Simulation summary

## Sc₃CoGe₂ (space group Pnma)
DFT-r2SCAN results
magnetic moment per formula unit: 0.22 μB

## MoPt2-type VPt₂
DFT-r2SCAN results
net magnetic moment: 0.00 μB per formula unit

## Y₄GaN₅ (space group Cmcm)
DFT-r2SCAN results
magnetic moment: 0.00 μB per formula unit

## CuBO2 (space group I-42d)
DFT-r2SCAN results
total magnetic moment: 0.00 μB per formula unit

## KLa₂VO₆ (space group C2/m)
PBE+U results
total spin moment: 0.00 μB/formula unit

## KNiGa₃O₆ (space group P1̄)
DFT-r2SCAN results
remark: another spin order may be lower
net moment: 2.00 μB per formula unit

## Mn3Al2Si3O12 (space group Ia-3d)
DFT (LDA) results
remark: in its own antiferromagnetic order
total magnetic moment: 0.00 μB per formula unit

## Ag₂MnF₆ (space group C2/m)
MGGAC results
net moment: 3.00 μB/formula unit

## ZnGaPS (space group R3m)
r2SCAN+rVV10 results
magnetic moment: 0.00 μB per formula unit

## Fe₃Co₄ (space group I4/mmm)
DFT-r2SCAN results
net magnetic moment per formula unit: 15.99 μB

## MgIn2AlSb3Te (space group P1)
r2SCAN+rVV10 results
total magnetic moment: 0.00 μB/formula unit

## Zr₄Ta₂C₅ (space group C2/m)
DFT-PBEsol results
magnetic moment per formula unit: 0.00 μB